{"compound": "tetragonal Rh3MgLa2Si4", "space_group": "P-4m2, #115", "method": "r2SCAN", "Mg quadrupolar coupling constant CQ (absolute value) [MHz]": 0.476, "highest pure quadrupole resonance frequency of magnesium [MHz]": 0.143}
{"compound": "orthorhombic MnSrN3", "space_group": "Cmcm, #63", "method": "r2SCAN", "Mn quadrupolar coupling constant CQ (absolute value) [MHz]": 15.6, "highest pure quadrupole resonance frequency of manganese [MHz]": 4.49}
{"compound": "monoclinic SnBiCsSe4", "space_group": "P2_1/m, #11", "method": "r2SCAN+rVV10", "Bi quadrupolar coupling constant CQ (absolute value) [MHz]": 160, "highest pure quadrupole resonance frequency of bismuth [MHz]": 25.0, "main component Vzz of the EFG tensor at Sn [×10²¹ V/m²]": -6.12, "EFG asymmetry (Sn)": 0.86}
{"compound": "tetragonal AlInCo2Fe2Ti2", "space_group": "P-4m2, #115", "method": "r2SCAN", "Al quadrupolar coupling constant CQ (absolute value) [MHz]": 0.722, "highest pure quadrupole resonance frequency of aluminum [MHz]": 0.216}
{"compound": "tetragonal C14H4N2O8Zn2", "space_group": "P4_2/mnm, #136", "method": "r2SCAN+rVV10", "N quadrupolar coupling constant CQ (absolute value) [MHz]": 3.49, "highest pure quadrupole resonance frequency of nitrogen [MHz]": 2.86, "main component Vzz of the EFG tensor at H [×10²¹ V/m²]": 2.91, "EFG asymmetry (H)": 0.05, "H quadrupolar coupling constant CQ (absolute value) [MHz]": 0.201, "highest pure quadrupole resonance frequency of hydrogen [MHz]": 0.153}
{"compound": "BaPd2Ge", "space_group": "R-3m", "method": "r2SCAN", "Pd quadrupolar coupling constant CQ (absolute value) [MHz]": 154, "highest pure quadrupole resonance frequency of palladium [MHz]": 46.1, "main component Vzz of the EFG tensor at Ge [×10²¹ V/m²]": 7.67, "EFG asymmetry (Ge)": 0.00, "Ge quadrupolar coupling constant CQ (absolute value) [MHz]": 36.3, "highest pure quadrupole resonance frequency of germanium [MHz]": 6.06}
{"compound": "monoclinic ZrCaGe2O7", "space_group": "C2, #5", "method": "r2SCAN", "Zr quadrupolar coupling constant CQ (absolute value) [MHz]": 26.3, "highest pure quadrupole resonance frequency of zirconium [MHz]": 7.28, "main component Vzz of the EFG tensor at Ge [×10²¹ V/m²]": 5.18, "EFG asymmetry (Ge)": 0.69, "Ge quadrupolar coupling constant CQ (absolute value) [MHz]": 24.5, "highest pure quadrupole resonance frequency of germanium [MHz]": 3.93}
{"compound": "monoclinic CuCeBaS4", "space_group": "P2_1/m, #11", "method": "r2SCAN", "Cu quadrupolar coupling constant CQ (absolute value) [MHz]": 23.6, "highest pure quadrupole resonance frequency of copper [MHz]": 13.1}
{"compound": "monoclinic GaZn2Cu2", "space_group": "C2/m, #12", "method": "r2SCAN", "Zn quadrupolar coupling constant CQ (absolute value) [MHz]": 2.91, "highest pure quadrupole resonance frequency of zinc [MHz]": 0.830, "main component Vzz of the EFG tensor at Ga [×10²¹ V/m²]": 2.67, "EFG asymmetry (Ga)": 0.64, "Ga quadrupolar coupling constant CQ (absolute value) [MHz]": 11.0, "highest pure quadrupole resonance frequency of gallium [MHz]": 5.89}
{"compound": "tetragonal Pt9Zr2Sb", "space_group": "P4/mmm, #123", "method": "r2SCAN", "Sb quadrupolar coupling constant CQ (absolute value) [MHz]": 79.3, "highest pure quadrupole resonance frequency of antimony [MHz]": 23.8}
{"compound": "Y2Ru5SnB2", "space_group": "P4/mbm", "method": "r2SCAN", "B quadrupolar coupling constant CQ (absolute value) [MHz]": 0.135, "highest pure quadrupole resonance frequency of boron [MHz]": 0.075}
{"compound": "TaPdPt6", "space_group": "P4/mmm", "method": "r2SCAN", "Pd quadrupolar coupling constant CQ (absolute value) [MHz]": 25.5, "highest pure quadrupole resonance frequency of palladium [MHz]": 7.66}
{"compound": "orthorhombic BiAu4Sb", "space_group": "Amm2, #38", "method": "r2SCAN", "Sb quadrupolar coupling constant CQ (absolute value) [MHz]": 77.0, "highest pure quadrupole resonance frequency of antimony [MHz]": 21.8}
{"compound": "trigonal Ga2SrBaSi2", "space_group": "P-3m1, #164", "method": "r2SCAN", "Sr quadrupolar coupling constant CQ (absolute value) [MHz]": 7.37, "highest pure quadrupole resonance frequency of strontium [MHz]": 1.23, "main component Vzz of the EFG tensor at Ga [×10²¹ V/m²]": 1.07, "EFG asymmetry (Ga)": 0.00, "Ga quadrupolar coupling constant CQ (absolute value) [MHz]": 4.43, "highest pure quadrupole resonance frequency of gallium [MHz]": 2.22}
{"compound": "tetragonal Ir3NbLa2Ge4", "space_group": "P-4m2, #115", "method": "r2SCAN", "Nb quadrupolar coupling constant CQ (absolute value) [MHz]": 26.3, "highest pure quadrupole resonance frequency of niobium [MHz]": 4.38}
{"compound": "tetragonal SnTiHfO6", "space_group": "P4_2nm, #102", "method": "r2SCAN", "Ti quadrupolar coupling constant CQ (absolute value) [MHz]": 12.6, "highest pure quadrupole resonance frequency of titanium [MHz]": 2.57, "main component Vzz of the EFG tensor at Sn [×10²¹ V/m²]": -4.46, "EFG asymmetry (Sn)": 0.26}
{"compound": "rhombohedral RbKB2F8", "space_group": "R-3m, #166", "method": "r2SCAN", "K quadrupolar coupling constant CQ (absolute value) [MHz]": 3.14, "highest pure quadrupole resonance frequency of potassium [MHz]": 1.57, "main component Vzz of the EFG tensor at B [×10²¹ V/m²]": -0.032, "EFG asymmetry (B)": 0.00, "B quadrupolar coupling constant CQ (absolute value) [MHz]": 0.031, "highest pure quadrupole resonance frequency of boron [MHz]": 0.016}
{"compound": "orthorhombic BaSb2Te4", "space_group": "Cmcm, #63", "method": "r2SCAN+rVV10", "Sb quadrupolar coupling constant CQ (absolute value) [MHz]": 72.1, "highest pure quadrupole resonance frequency of antimony [MHz]": 21.5}
{"compound": "monoclinic Sc6SbAs2S3", "space_group": "C2/m, #12", "method": "r2SCAN", "As quadrupolar coupling constant CQ (absolute value) [MHz]": 4.85, "highest pure quadrupole resonance frequency of arsenic [MHz]": 2.52}
{"compound": "Y5Mg4Ru4", "space_group": "I4/m", "method": "r2SCAN", "Ru quadrupolar coupling constant CQ (absolute value) [MHz]": 11.4, "highest pure quadrupole resonance frequency of ruthenium [MHz]": 3.10}
{"compound": "triclinic Pu3NiCs2O12", "space_group": "P-1, #2", "method": "r2SCAN+U", "Ni quadrupolar coupling constant CQ (absolute value) [MHz]": 2.96, "highest pure quadrupole resonance frequency of nickel [MHz]": 1.57}
{"compound": "trigonal CrCaKBr6", "space_group": "P-31c, #163", "method": "r2SCAN+U+rVV10", "Ca quadrupolar coupling constant CQ (absolute value) [MHz]": 1.05, "highest pure quadrupole resonance frequency of calcium [MHz]": 0.226, "main component Vzz of the EFG tensor at Cr [×10²¹ V/m²]": -0.129, "EFG asymmetry (Cr)": 0.00, "Cr quadrupolar coupling constant CQ (absolute value) [MHz]": 0.469, "highest pure quadrupole resonance frequency of chromium [MHz]": 0.235}
{"compound": "monoclinic Na2SrMgP2O8", "space_group": "C2/c, #15", "method": "r2SCAN", "Sr quadrupolar coupling constant CQ (absolute value) [MHz]": 27.2, "highest pure quadrupole resonance frequency of strontium [MHz]": 4.33, "main component Vzz of the EFG tensor at Mg [×10²¹ V/m²]": 0.48, "EFG asymmetry (Mg)": 0.66, "Mg quadrupolar coupling constant CQ (absolute value) [MHz]": 2.32, "highest pure quadrupole resonance frequency of magnesium [MHz]": 0.649}
{"compound": "tetragonal AlCuSiSe4", "space_group": "I-4, #82", "method": "r2SCAN", "Al quadrupolar coupling constant CQ (absolute value) [MHz]": 0.330, "highest pure quadrupole resonance frequency of aluminum [MHz]": 0.099, "main component Vzz of the EFG tensor at Si [×10²¹ V/m²]": 0.11, "EFG asymmetry (Si)": 0.00, "main component Vzz of the EFG tensor at Se [×10²¹ V/m²]": 23.9, "EFG asymmetry (Se)": 0.93}
{"compound": "orthorhombic LiHF", "space_group": "Fmmm, #69", "method": "r2SCAN+rVV10", "H quadrupolar coupling constant CQ (absolute value) [MHz]": 0.218, "highest pure quadrupole resonance frequency of hydrogen [MHz]": 0.165, "main component Vzz of the EFG tensor at F [×10²¹ V/m²]": -0.33, "EFG asymmetry (F)": 0.08}
{"compound": "orthorhombic Co6MoTi", "space_group": "Pmm2, #25", "method": "r2SCAN", "Mo quadrupolar coupling constant CQ (absolute value) [MHz]": 0.689, "highest pure quadrupole resonance frequency of molybdenum [MHz]": 0.199}
{"compound": "tetragonal NbTaCoO6", "space_group": "P4_2nm, #102", "method": "r2SCAN+U", "Ta quadrupolar coupling constant CQ (absolute value) [MHz]": 588, "highest pure quadrupole resonance frequency of tantalum [MHz]": 115, "main component Vzz of the EFG tensor at Nb [×10²¹ V/m²]": 2.76, "EFG asymmetry (Nb)": 0.36, "Nb quadrupolar coupling constant CQ (absolute value) [MHz]": 21.3, "highest pure quadrupole resonance frequency of niobium [MHz]": 3.52}
{"compound": "monoclinic Zr2MgNa2Te6", "space_group": "C2/m, #12", "method": "r2SCAN+rVV10", "Mg quadrupolar coupling constant CQ (absolute value) [MHz]": 1.71, "highest pure quadrupole resonance frequency of magnesium [MHz]": 0.499, "main component Vzz of the EFG tensor at Zr [×10²¹ V/m²]": -2.01, "EFG asymmetry (Zr)": 0.23, "Zr quadrupolar coupling constant CQ (absolute value) [MHz]": 8.55, "highest pure quadrupole resonance frequency of zirconium [MHz]": 2.54}
{"compound": "VZn", "space_group": "P4/mmm", "method": "r2SCAN", "Zn quadrupolar coupling constant CQ (absolute value) [MHz]": 18.0, "highest pure quadrupole resonance frequency of zinc [MHz]": 5.41}
{"compound": "orthorhombic InZnPd", "space_group": "Cmcm, #63", "method": "r2SCAN", "Zn quadrupolar coupling constant CQ (absolute value) [MHz]": 25.0, "highest pure quadrupole resonance frequency of zinc [MHz]": 7.36, "main component Vzz of the EFG tensor at In [×10²¹ V/m²]": -7.34, "EFG asymmetry (In)": 0.51, "In quadrupolar coupling constant CQ (absolute value) [MHz]": 137, "highest pure quadrupole resonance frequency of indium [MHz]": 22.4}
{"compound": "Sr2ZrIrO6", "space_group": "I4/m", "method": "r2SCAN", "Zr quadrupolar coupling constant CQ (absolute value) [MHz]": 0.681, "highest pure quadrupole resonance frequency of zirconium [MHz]": 0.204}
{"compound": "ScTa2B6", "space_group": "P6/mmm", "method": "r2SCAN", "Ta quadrupolar coupling constant CQ (absolute value) [MHz]": 926, "highest pure quadrupole resonance frequency of tantalum [MHz]": 198, "main component Vzz of the EFG tensor at B [×10²¹ V/m²]": -0.17, "EFG asymmetry (B)": 0.45, "B quadrupolar coupling constant CQ (absolute value) [MHz]": 0.164, "highest pure quadrupole resonance frequency of boron [MHz]": 0.085}